TaNb4 in I4/mmm by mBEEF => unit-cell volume 174.8 Å³, number of formula units Z 2
NaLiB12C2 in Pm by r²SCAN => unit-cell volume 123.5 Å³, number of formula units Z 1, volume per atom 7.716 Å³
AuCuSn2 in P-3m1 by PET-OMat-S (machine-learned potential) => unit-cell volume 86.48 Å³, number of atoms in the cell 4
C6H8Cl2N2Ni in P2/c by r²SCAN+rVV10 => unit-cell volume (Z = 2) 406.8 Å³
Hf2CO2 in P-3m1 by r²SCAN => unit-cell volume (5 atoms) 58.30 Å³, volume per atom 11.66 Å³
SrCaVO4 in P4/nmm by r²SCAN+U => unit-cell volume 177.9 Å³, number of formula units Z 2
LuTaO4 in Cmc21 by LDA => unit-cell volume 303.6 Å³, number of formula units Z 4
SrAlP in P4/nmm by GGA-PBE => unit-cell volume (Z = 2) 163.5 Å³
L12 AgPt3 by GGA-PBE => unit-cell volume 63.88 Å³, number of atoms in the cell 4
Zr3TaGa2C2 in P-3m1 by GGA-PBEsol => unit-cell volume (Z = 2) 253.6 Å³
Ba2ScO3Cl in P4/nmm by GGA-PBEsol => unit-cell volume (14 atoms) 254.8 Å³, volume per atom 18.20 Å³
Al7P4Sb3 in R3m by PET-OMAD-S (machine-learned potential) => unit-cell volume (hexagonal axes, 42 atoms) 1001 Å³
In3GaAl3As7 in R3m by PET-MAD-S 1.6 (machine-learned potential) => unit-cell volume (hexagonal axes) 1058 Å³, number of atoms in the cell 42
Zr3HfO8 in Amm2 by SevenNet-l3i5 (machine-learned potential) => unit-cell volume 279.2 Å³, number of formula units Z 2, volume per atom 11.63 Å³
NaGa2PaBr8 in P2/m by r²SCAN+rVV10 => unit-cell volume (12 atoms) 406.6 Å³
TiTaNbC3 in P-3m1 by PET-OMat-S (machine-learned potential) => unit-cell volume (Z = 2) 131.7 Å³, volume per atom 10.97 Å³
KSeAsS in Cc by HSE06 => unit-cell volume (16 atoms) 530.4 Å³
calcite-type cobalt(II) carbonate by r²SCAN+rVV10 => unit-cell volume (hexagonal axes, Z = 6) 274.2 Å³, volume per atom 9.140 Å³
wurtzite indium(III) phosphide by GGA-PBEsol => unit-cell volume (Z = 2) 101.1 Å³
Sn4PbGeSi2 in I-4 by GGA-PBEsol => unit-cell volume (16 atoms) 476.0 Å³
indium sulphide in C2/m by r²SCAN+rVV10 => unit-cell volume 455.1 Å³, number of formula units Z 4, volume per atom 22.75 Å³
CdZnTeSe in R3m by LDA => unit-cell volume (hexagonal axes) 333.5 Å³, number of formula units Z 3
MgGe2O5 in P-1 by r²SCAN => unit-cell volume (Z = 2) 162.1 Å³
Nb4CuAl in I422 by HSE06 => unit-cell volume (Z = 2) 198.9 Å³